Computed values

- Cs2KCuF6 double perovskite, biaxial ε_∥ = -1.6%, (111) plane: PBEsol maximum atom-resolved spin moment 1.122 μ_B, strain energy 1.700 meV atom⁻¹, half-trace of the in-plane stress tensor (compression negative) -0.970 GPa
- CuSbAs2 in I-42d, tetragonal, biaxial ε_∥ = -1.5%, (001) plane: r²SCAN electronic density of states near the Fermi level (within about 0.2 eV) 0.099 states/eV per atom, strain energy 3.384 meV atom⁻¹, half-trace of the in-plane stress tensor (compression negative) -1.476 GPa
- Ba2AuO2Br (11-20) in R-3m, rhombohedral, 8.6 Å thick: HSE06 surface IP 4.4 eV
- cubic TiN (100)/rhombohedral Ba2PCl (10-14) interface: r²SCAN+rVV10 minimum atom–atom distance between film and substrate 2.75 Å, interface dipole 0.608 eV
- CsSc(CO3)2 in C2/c: r²SCAN electron DOS effective mass 1.2 m₀, effective density of states for electrons at T = 300 K 3.2e+19 cm^-3, energy separation between the two lowest conduction bands 0.17 eV, hole eff. mass 4.9 m₀, m_h* (DOS) 7.4 m₀, valence band effective density of states N_v at 300 K 5e+20 cm^-3
- SrY2Se2S2 in P2/m, 3 + 3 superlattice: PET-MAD-S 1.6+D3(BJ) (machine-learned potential) average volume per atom 28 Å3/atom
- Nb6AlGa in Pm-3, cubic: AM05 formation energy -0.2 eV atom⁻¹
- Zr2Si in I4/mcm, tetragonal: r²SCAN with the coupling to phonons linear specific heat coefficient γ_el (r2SCAN, incl. any SOC correction) 3.74 mJ/(mol K²)
- Al2GaAs3 in R3, rhombohedral: PBEsol formation energy -0.4 eV atom⁻¹
- Mn2Pd3Sb in P-3m1, trigonal: r²SCAN saturation magnetisation μ_0M_s 0.53 T, spin polarization P at the Fermi energy 16 %
- YIn4I7 in C2/m, monoclinic: r²SCAN+rVV10 E_hull 67 meV atom⁻¹, cohesive energy E_c 2.91 eV atom⁻¹, density ρ 4.93 g/cm^3, ΔE_f with SOC -0.805 eV atom⁻¹
- tetragonal spinel Cu2GeO4: r²SCAN+U theoretical E_g^dir 1.51 eV
- BaPd2P4 in I4/mmm: r²SCAN SC gap 0.026 meV, London length λ_L 79 nm, SC coherence length (ξ) 3000 nm, renormalized Sommerfeld coefficient γ_0(1 + λ_ep) 5.5 mJ/(K² mol of formula units), electronic density of states N(E_F) for both spin directions 0.24 per eV per atom, ħω_p 3.0 eV
- SrIrAl in Pbcm, orthorhombic: r²SCAN ⟨ε_2^inter⟩ (800–2500 nm) 25
- C2H8BrN in C2/c: r²SCAN+rVV10 magnitude of the Br quadrupole coupling constant 33.9 MHz, highest nuclear quadrupole resonance frequency of bromine 17.1 MHz
- Mg2LaCu2 in I4/mmm: vdW-DF-cx electronic density of states near the Fermi level (within about 0.2 eV) 0.667 states/eV per atom